First-principles data

Calculations on a Ti substitutional on Nb in LiNbCl₆ (space group No. 148) with r2SCAN+rVV10 with HSE06 band edges (remark: The perfect crystal gains by a distortion that a defect or a carrier set off in another calculation, so it is probably unstable at 0 K, and these numbers are for the undistorted form) yield a zero phonon line (electron capture at charge 0) of 2.19 eV, a relaxation energy (electron capture at charge 0) of 1.46 eV, a mean phonon energy (electron capture at charge 0) of 28 meV, a lower bound on the Huang Rhys factor (electron capture at charge 0) of 52.0, a classical barrier to nonradiative capture (electron capture at charge 0) of 0.09 eV and an emission peak if radiative (electron capture at charge 0) of 0.72 eV.

With HSE, we obtain for the (100) surface of Sr₅Se₄Te (space group No. 87) (9.9 Å thin film) a mean distance to the nearest neighbour of 3.033 Å, a distance between the film's outermost nuclei of 8.955 Å and a shortest distance between two atoms of 2.955 Å.

Calculations on CaZn₂Ga₂ (space group No. 69) with GGA-PBEsol yield a volume of 18 Å³ per atom.

With r2SCAN+rVV10, we obtain for RbNp₂Cl₈ (space group No. 2) a site moments (Np) of 3.31 μB.

Calculations on C₆H₉N₃S₃ (space group No. 176) with r2SCAN+rVV10 yield a calculated band gap of 3.2 eV.

With r²SCAN, we obtain for the (131) surface of Fe₅B₆ (space group No. 65) a work function of 5.0 eV.

With r²SCAN, we obtain for CaLaMgZn (space group No. 99) a resistivity times mean free path along worst axis of 24.7 ×10⁻¹⁶ Ω m² and a spin polarisation of current of -11 %.

Calculations on BaRh₂GeP (space group No. 107) with r²SCAN yield an interband ε2 (3 eV) of 9.4 and an interband ε2 (5 eV) of 6.6.

With r²SCAN, we obtain for Nb₁₂InGa₃ (space group No. 47) a resistivity times mean free path along worst axis of 12.3 ×10⁻¹⁶ Ω m².

Calculations on Y3Co4Ge13 (space group Pm-3n) with r²SCAN yield a field gradient Vzz (Y) of 6.10 ×10²¹ V/m², a field gradient's asymmetry (Y) of 0.00, a field gradient Vzz (Co) of 1.90 ×10²¹ V/m², a field gradient's asymmetry (Co) of 0.00, a quadrupole coupling size (Co) of 19.3 MHz and a highest NQR line (Co) of 4.13 MHz.

With r²SCAN, we obtain for Ca₃Zn₃Al₈ (space group No. 71) (remark: metallic, and in good metals electrons carry most of the heat) a bulk over shear modulus of 1.59, a longitudinal sound speed of 5.91 km/s, a transverse sound speed of 3.46 km/s, a mean sound speed of 3.83 km/s, a Debye temperature of 424 K and a minimum lattice thermal conductivity of 0.98 W/(m K).

With r²SCAN, we obtain for the (100) surface of Ga4GeSb2Se (space group I-4) a surface energy of 0.7 J/m².